DFT results

DFT-r2SCAN run on orthorhombic SnRuSe (Pmn2_1, No. 31) finished: conventional cell volume = 117.6 Å³, number of formula units Z = 2
rSCAN run on zincblende ScN (F-43m, No. 216) finished: conventional cell volume = 114.8 Å³, number of atoms in the cell = 8
DFT-PBEsol run on rhombohedral HfCdNAs (R-3m, No. 166) finished: conventional cell volume (hexagonal axes, 24 atoms) = 425.0 Å³
DFT-r2SCAN run on orthorhombic SrAg2AlSe4 (I222, No. 23) finished: conventional cell volume (Z = 2) = 395.4 Å³
MACE-MPA-0 (machine-learned potential) run on tetragonal LaOH (P4/nmm, No. 129) finished: conventional cell volume = 368.4 Å³, number of atoms in the cell = 24, volume per atom = 15.35 Å³
DFT-r2SCAN run on hexagonal Ca2YNi6Zn9 (P6/mmm, No. 191) finished: conventional cell volume = 276.3 Å³, number of atoms in the cell = 18, volume per atom = 15.35 Å³
optB88-vdW run on hexagonal NbS (P-6m2, No. 187) finished: conventional cell volume = 32.05 Å³, number of atoms in the cell = 2
PET-OMat-S (machine-learned potential) run on Ag2ClBr (R-3m) finished: conventional cell volume (hexagonal axes) = 281.2 Å³, number of formula units Z = 3
DFT-r2SCAN run on tetragonal Mn4Si7 (P-4c2, No. 116) finished: conventional cell volume (Z = 4) = 510.5 Å³, volume per atom = 11.60 Å³
r²SCAN+D3 run on fluorite-type CoSi2 finished: conventional cell volume = 148.1 Å³, number of atoms in the cell = 12
DFT-HSE06 run on IrF4 (Fdd2) finished: conventional cell volume (Z = 8) = 539.4 Å³
HSEsol run on Ni10PbSiAs2 (I4/mmm) finished: conventional cell volume = 335.0 Å³, number of formula units Z = 2